crystal; space group; method; result
TiTaSiGe; Pmmm; MACE-MPA-0 (machine-learned potential); "unit cell volume 127.6 Å³; number of formula units Z 2"
Cs2 I6 Ta1; #225; PBEsol; "conventional cell volume 1468 Å³; number of atoms in the cell 36"
Au1 Ge1 Y1; #186; PBE; "unit cell volume (Z = 2) 127.2 Å³; volume per atom 21.20 Å³"
RuCoNi2Si8; R3m; GFN1-xTB (tight binding); volume of the unit cell (hexagonal axes, 36 atoms) 537.6 Å³
Nb2 Pt3 Ru1; #166; PBEsol; "cell volume (hexagonal axes, Z = 3) 287.4 Å³; volume per atom 15.97 Å³"
A15 Nb3Ga; #223; PET-OMAD-S (machine-learned potential); "unit cell volume 134.4 Å³; number of atoms in the cell 8; volume per atom 16.80 Å³"
Bi2 Ce1 S6 Tl3; #12; r2SCAN+rVV10; "unit cell volume (Z = 2) 653.0 Å³; volume per atom 27.21 Å³"
AlB2N2P; P3m1; PBEsol; "unit-cell volume 56.33 Å³; number of formula units Z 1"
Cd1 Ge2 Mg1 O6; #146; LDA; "cell volume (hexagonal axes) 305.6 Å³; number of formula units Z 3"
Bi1 P3 Se2 Y6; #12; r2SCAN; cell volume V (Z = 2) 590.9 Å³
Al2 Ga1 O6 Y1; #146; MACE-MPA-0+D3(BJ) (machine-learned potential); "unit cell volume (hexagonal axes) 303.3 Å³; number of atoms in the cell 30"
As1 C2 Cd1 Hf4; #187; LDA; "unit cell volume 127.3 Å³; number of formula units Z 1; volume per atom 15.91 Å³"
Ag3 Al1 Na1; #191; PET-MAD-S 1.6 (machine-learned potential); "volume of the unit cell (10 atoms) 192.8 Å³; volume per atom 19.28 Å³"
Cs1 F2 Na1; #166; PBE; unit-cell volume (hexagonal axes, 12 atoms) 241.3 Å³
Ag1 Au2 Na1 Se2; #12; r2SCAN+D3(BJ)-ATM; "volume of the unit cell 307.2 Å³; number of atoms in the cell 12"
Ca1 Ge2 La1; #38; r2SCAN; cell volume (Z = 2) 206.6 Å³
rock-salt ZrC; -; revPBE; unit cell volume (Z = 4) 105.6 Å³
c-Zr3N4; #220; TM; "conventional cell volume 306.9 Å³; number of formula units Z 4"
In1 Nd1 Pt4; #216; r2SCAN; unit cell volume (Z = 4) 448.6 Å³
Bi1 In1; #71; r2SCAN+rVV10; "cell volume V 117.2 Å³; number of formula units Z 2"
hexagonal diamond Si; -; r2SCAN; "cell volume 80.47 Å³; number of atoms in the cell 4; volume per atom 20.12 Å³"
Ge3 Sn1; #186; GFN1-xTB (tight binding); "volume of the unit cell 209.3 Å³; number of atoms in the cell 8; volume per atom 26.17 Å³"
BeZrTe; Cmmm; r2SCAN+rVV10; "cell volume V (Z = 4) 268.0 Å³; volume per atom 22.33 Å³"
Ag1 Li1 O6 V2; #146; r2SCAN+D4; unit-cell volume (hexagonal axes, 30 atoms) 313.5 Å³
Bi1 O6 Sb2 Zr6; #69; r2SCAN; "unit cell volume (Z = 4) 958.4 Å³; volume per atom 15.97 Å³"
H6 Ru1 Y2; #225; PBEsol; unit-cell volume (Z = 4) 347.4 Å³
SrMg5; P6/mmm; PBEsol; "cell volume V (6 atoms) 163.9 Å³; volume per atom 27.32 Å³"
Au1 Mg1 Rb1 S2; #67; r2SCAN; unit cell volume (20 atoms) 516.8 Å³
Nb2InC MAX phase; -; r2SCAN; "volume of the conventional unit cell 126.6 Å³; number of formula units Z 2"
La1 Pd1 Tl1; #189; r2SCAN; volume of the unit cell (9 atoms) 221.7 Å³
B2 Fe2 O5; #2; vdW-DF3-opt2; cell volume V (Z = 2) 172.8 Å³
Ba1 Ca1 O6 Sn2; #155; SevenNet-l3i5 (machine-learned potential); "unit cell volume (hexagonal axes) 417.9 Å³; number of atoms in the cell 30"